Simulation summary

| Compound | Symmetry | Case | Theory | Result |
|---|---|---|---|---|
| RuNiRh | I4mm, #107 | - | DFT (PBEsol) | ρ(300 K) 11.2 μΩ cm |
| WHCl$_{6}$ | P$\bar{1}$, #2 | - | HSE06 hybrid DFT | calculated E$_{gap}$ 1.31 eV |
| YNb2Fe2 | I4/mmm | - | PBEsol+DMFT | max. long-lived d moment (PM state) 0.164 μ_B; instantaneous d-shell moment (maximum over sites) 1.792 μ_B |
| Sr2ZnP2 | Cmc21 | interstitial H | HSE06 hybrid DFT | (1−/1+) level relative to the valence band maximum 0.83 eV; (1−/1+) level's depth below the conduction band minimum 0.71 eV |